{"formula": "tetragonal tantalum nickel osmium carbide (Ta9Ni2Os4C5)", "sg": "#139", "xc": "r2SCAN", "net magnetization [Bohr magnetons per atom]": 0.0}
{"formula": "trigonal Cs2RbKRu2O8", "sg": "#164", "xc": "r2SCAN", "net magnetization [Bohr magnetons per atom]": 0.0}
{"formula": "orthorhombic Tm2Ni4InGa intermetallic", "sg": "#25", "xc": "r2SCAN", "remark": "4f moments left out", "net magnetization [Bohr magnetons per atom]": 0.0}
{"formula": "tetragonal Fe2CoPd intermetallic", "sg": "#123", "xc": "PBEsol", "net magnetization [Bohr magnetons per atom]": 1.9}
{"formula": "Cs2TlBiBr6", "sg": "R-3", "xc": "r²SCAN+rVV10", "net magnetization [Bohr magnetons per atom]": 0.0}
{"formula": "orthorhombic sodium lithium gallium telluride (NaLiGa2Te4)", "sg": "#23", "xc": "HSEsol", "net magnetization [Bohr magnetons per atom]": 0.0}
{"formula": "CsKPd", "sg": "P-62m", "xc": "PBE", "net magnetization [Bohr magnetons per atom]": 0.0}
{"formula": "tetragonal Ba2MnZn2P2O2", "sg": "#139", "xc": "r2SCAN", "remark": "the magnetic order is undecided", "net magnetization [Bohr magnetons per atom]": 0.0}
{"formula": "rhombohedral CdGaPS", "sg": "#160", "xc": "r2SCAN", "net magnetization [Bohr magnetons per atom]": 0.0}
{"formula": "Ni6SiAs2", "sg": "P-62m", "xc": "PBE", "net magnetization [Bohr magnetons per atom]": 0.0}
{"formula": "half-Heusler ThRhSb", "xc": "r2SCAN", "net magnetization [Bohr magnetons per atom]": 0.0}
{"formula": "orthorhombic Mg2Cd5Te2Se5", "sg": "#44", "xc": "r2SCAN", "net magnetization [Bohr magnetons per atom]": 0.0}
{"formula": "monoclinic barium hafnium telluride (BaHfTe4)", "sg": "#12", "xc": "r²SCAN+rVV10", "net magnetization [Bohr magnetons per atom]": 0.0}
{"formula": "rhombohedral Mg2PI", "sg": "#166", "xc": "r2SCAN", "net magnetization [Bohr magnetons per atom]": 0.0}
{"formula": "orthorhombic cesium silver magnesium telluride (CsAg3MgTe3)", "sg": "#25", "xc": "r²SCAN+rVV10", "net magnetization [Bohr magnetons per atom]": 0.0}
{"formula": "orthorhombic titanium molybdenum carbide (TiMo2C2)", "sg": "#60", "xc": "PBEsol", "net magnetization [Bohr magnetons per atom]": 0.0}
{"formula": "orthorhombic Ag2Co2AlGaO6", "sg": "#25", "case": "spin-polarized, FM", "xc": "rev-vdW-DF2", "net magnetization [Bohr magnetons per atom]": 0.5}
{"formula": "CsRhPt3P2", "sg": "P4/nmm", "xc": "r2SCAN", "net magnetization [Bohr magnetons per atom]": 0.0}
{"formula": "orthorhombic calcium iron vanadium oxide (CaFeVO5)", "sg": "#19", "xc": "r2SCAN", "net magnetization [Bohr magnetons per atom]": 0.0}
{"formula": "orthorhombic indium telluride chloride", "sg": "#31", "xc": "HSE06+D3", "net magnetization [Bohr magnetons per atom]": 0.0}
{"formula": "BaCa2N2", "sg": "P-3m1", "xc": "r2SCAN", "net magnetization [Bohr magnetons per atom]": 0.0}
{"formula": "trigonal ZnGeTeO6", "sg": "#149", "xc": "r2SCAN", "net magnetization [Bohr magnetons per atom]": 0.0}
{"formula": "orthorhombic YGa intermetallic", "sg": "#63", "xc": "PBE", "net magnetization [Bohr magnetons per atom]": 0.0}
{"formula": "orthorhombic cesium iron selenide (CsFeSe2)", "sg": "#71", "xc": "r²SCAN+rVV10", "net magnetization [Bohr magnetons per atom]": 0.0}